r2SCAN run on Sr₂Pt₄Ga₃Ge in P4̄m2 finished: mean Sr Bader volume = 17.7 Å^3, mean Pt Bader volume = 25.4 Å^3, mean Ga Bader volume = 14.6 Å^3, mean Ge Bader volume = 17.0 Å^3
r2SCAN run on Ti6ON2 in P-31m finished: λL (clean limit) = 77 nm, r2SCAN superconducting coherence length in the clean limit, including any spin-orbit correction = 295 nm, λep⟨(ħω)²⟩ in r²SCAN, including any correction for spin–orbit coupling = 579 meV², logarithmic moment ω_log of the Eliashberg spectral function at the r2SCAN level, after any spin-orbit correction = 30.0 meV
r2SCAN+rVV10 run on Ca₂SnSe₄ in Cmmm finished: shear modulus of elasticity = 25.6 GPa, tensile modulus = 63.3 GPa, Poisson's ratio ν = 0.23, mass density = 4.33 g/cm3, bulk modulus −V(∂P/∂V) = 39.3 GPa, elastic anisotropy index Aᵁ = 0.34
r2SCAN+rVV10 run on amorphous Si90N10 at 2.528 g/cm³ (remark: a learned potential made the glass) finished: tensile modulus = 126.759 GPa, bond length averaged over all bonds = 2.249 Å, formation energy = 0.093 eV per atom, pressure (p) = 3.356 GPa
r2SCAN+U run on ThMo₂O₆ in Pnma finished: maximum atomic magnetic moment μ_max = 1.06 Bohr magnetons, μ_0M_s = 0.00 T, energy of the lowest non-ferromagnetic order relative to the ferromagnetic state = -2 meV per magnetic atom
PBEsol+DMFT run on Nb6IrSn in Pm-3 finished: long-time d-shell moment in the paramagnet (maximum over sites) = 0.112 Bohr magnetons, largest instantaneous d-electron local moment = 1.738 Bohr magnetons, effective mass enhancement = 1.102
r2SCAN run on NaClF2 in R-3m finished: number of 3p electrons per chlorine atom in filled states = 4.6, occupied Cl 3p band center relative to the valence band maximum = -1.80 eV, number of 2p electrons per fluorine atom in filled states = 5.5, occupied F 2p band center relative to the valence band maximum = -3.56 eV
r2SCAN with HSE06 band edges run on Ca₂Hf₇O₁₆ in R3̄, substitutional F on the O site, Wyckoff position 18f (0.01, 0.29, 0.96), at the chemical potential limit most favorable to the defect (remark: further charges may be stable) finished: formation energy (EF = Eg/2) = -0.92 eV
rVV10 run on W3ReS4Se4 in Pmm2 finished: density of states within about 0.4 eV of the Fermi energy = 0.248 states/eV per atom, electron spin polarization in an energy window around EF = 5.03 %, maximum site-projected spin moment = 0.197 Bohr magnetons
r2SCAN+rVV10 run on Cs₂SrMgI₆ in Fm3̄m finished: I NQR frequency ν_NQR (highest line) = 92.8 MHz
r2SCAN+rVV10 run on Cs2CuAmBr6 in Fm-3m finished: V/N = 33.1 Å³/atom
r2SCAN run on PdAu2Zn8 in Imm2 finished: mean Pd Bader volume = 18.5 Å^3, mean Au Bader volume = 21.8 Å^3, mean Zn Bader volume = 13.1 Å^3